intermetallic La₆RhZn₂ (P6̄2m, No. 189) by DFT-r2SCAN -> plasma frequency 2.15 eV, RMS Fermi velocity 2.26 ×10⁵ m/s, interconnect figure of merit ρλ 26.2 ×10⁻¹⁶ Ω m², minimum plasma frequency 1.80 eV, maximum plasma frequency 2.72 eV, best-axis ρλ 16.7 ×10⁻¹⁶ Ω m²
intermetallic Zr₈Rh (I4/mmm, No. 139) by DFT-r2SCAN -> plasma frequency 4.15 eV, RMS Fermi velocity 3.22 ×10⁵ m/s, interconnect figure of merit ρλ 9.84 ×10⁻¹⁶ Ω m², minimum plasma frequency 3.09 eV, maximum plasma frequency 5.70 eV, best-axis ρλ 5.41 ×10⁻¹⁶ Ω m²
dysprosium platinum silicide (DyPt₂Si₂) (P4/nmm, No. 129) by DFT-r2SCAN -> plasma frequency 5.05 eV, RMS Fermi velocity 6.17 ×10⁵ m/s, interconnect figure of merit ρλ 12.3 ×10⁻¹⁶ Ω m², minimum plasma frequency 3.99 eV, maximum plasma frequency 5.51 eV, best-axis ρλ 10.4 ×10⁻¹⁶ Ω m²
L21 SnPd₂Tb by DFT-r2SCAN -> plasma frequency 4.47 eV, RMS Fermi velocity 5.53 ×10⁵ m/s, interconnect figure of merit ρλ 14.4 ×10⁻¹⁶ Ω m²
neodymium rhodium phosphide (NdRh₂P₂) (P4/nmm, No. 129) by DFT-r2SCAN -> plasma frequency 3.43 eV, RMS Fermi velocity 3.97 ×10⁵ m/s, interconnect figure of merit ρλ 18.3 ×10⁻¹⁶ Ω m², minimum plasma frequency 2.62 eV, maximum plasma frequency 3.77 eV, best-axis ρλ 15.7 ×10⁻¹⁶ Ω m²
scandium platinum zinc silicide (Sc₃PtZn₃Si₂) (P6̄2m, No. 189) by DFT-r2SCAN -> plasma frequency 2.90 eV, RMS Fermi velocity 3.63 ×10⁵ m/s, interconnect figure of merit ρλ 23.8 ×10⁻¹⁶ Ω m², minimum plasma frequency 2.73 eV, maximum plasma frequency 3.20 eV, best-axis ρλ 19.4 ×10⁻¹⁶ Ω m²
Sr4Cu3Al (Pmm2) by DFT-r2SCAN -> plasma frequency 3.51 eV, RMS Fermi velocity 4.32 ×10⁵ m/s, interconnect figure of merit ρλ 19.1 ×10⁻¹⁶ Ω m², minimum plasma frequency 2.02 eV, maximum plasma frequency 4.41 eV, best-axis ρλ 12.7 ×10⁻¹⁶ Ω m²
Y5Ni2Ga (I4/mcm) by DFT-r2SCAN -> plasma frequency 2.16 eV, RMS Fermi velocity 2.17 ×10⁵ m/s, interconnect figure of merit ρλ 25.0 ×10⁻¹⁶ Ω m², minimum plasma frequency 2.15 eV, maximum plasma frequency 2.18 eV, best-axis ρλ 24.4 ×10⁻¹⁶ Ω m²
intermetallic YTi₂Zn₉ (R3̄m, No. 166) by DFT-r2SCAN -> plasma frequency 3.71 eV, RMS Fermi velocity 5.00 ×10⁵ m/s, interconnect figure of merit ρλ 19.1 ×10⁻¹⁶ Ω m², minimum plasma frequency 3.56 eV, maximum plasma frequency 3.78 eV, best-axis ρλ 18.5 ×10⁻¹⁶ Ω m²
niobium tungsten silicide (NbW₄Si₁₀) (I4/mmm, No. 139) by DFT-r2SCAN -> plasma frequency 3.00 eV, RMS Fermi velocity 5.73 ×10⁵ m/s, interconnect figure of merit ρλ 32.4 ×10⁻¹⁶ Ω m², minimum plasma frequency 2.17 eV, maximum plasma frequency 3.34 eV, best-axis ρλ 26.0 ×10⁻¹⁶ Ω m²
intermetallic CaY₂Au (Cmcm, No. 63) by DFT-r2SCAN -> plasma frequency 1.94 eV, RMS Fermi velocity 2.37 ×10⁵ m/s, interconnect figure of merit ρλ 36.1 ×10⁻¹⁶ Ω m², minimum plasma frequency 1.63 eV, maximum plasma frequency 2.32 eV, best-axis ρλ 29.3 ×10⁻¹⁶ Ω m²
molybdenum ruthenium gallium boride (Mo₂Ru₅GaB₂) (P4/mbm, No. 127) by DFT-r2SCAN -> plasma frequency 3.21 eV, RMS Fermi velocity 4.22 ×10⁵ m/s, interconnect figure of merit ρλ 21.6 ×10⁻¹⁶ Ω m², minimum plasma frequency 1.28 eV, maximum plasma frequency 5.26 eV, best-axis ρλ 8.33 ×10⁻¹⁶ Ω m²
Ti4NiRh (P4/mmm) by DFT-r2SCAN -> plasma frequency 3.82 eV, RMS Fermi velocity 3.70 ×10⁵ m/s, interconnect figure of merit ρλ 12.9 ×10⁻¹⁶ Ω m², minimum plasma frequency 2.87 eV, maximum plasma frequency 4.22 eV, best-axis ρλ 10.7 ×10⁻¹⁶ Ω m²
yttrium scandium zirconium phosphide (Y₂ScZrP₄) (P2/m, No. 10) by DFT-r2SCAN -> plasma frequency 4.14 eV, RMS Fermi velocity 8.01 ×10⁵ m/s, interconnect figure of merit ρλ 23.2 ×10⁻¹⁶ Ω m², minimum plasma frequency 4.08 eV, maximum plasma frequency 4.20 eV, best-axis ρλ 22.7 ×10⁻¹⁶ Ω m²
strontium rhodium iridium antimonide (Sr₂Rh₄IrSb₃) (P4̄m2, No. 115) by DFT-r2SCAN -> plasma frequency 2.80 eV, RMS Fermi velocity 3.48 ×10⁵ m/s, interconnect figure of merit ρλ 24.0 ×10⁻¹⁶ Ω m², minimum plasma frequency 1.05 eV, maximum plasma frequency 3.35 eV, best-axis ρλ 17.1 ×10⁻¹⁶ Ω m²
intermetallic Pd₄Cu₄Ag (P1̄, No. 2) by DFT-r2SCAN -> plasma frequency 5.47 eV, RMS Fermi velocity 7.21 ×10⁵ m/s, interconnect figure of merit ρλ 12.5 ×10⁻¹⁶ Ω m², minimum plasma frequency 4.98 eV, maximum plasma frequency 5.96 eV, best-axis ρλ 11.0 ×10⁻¹⁶ Ω m²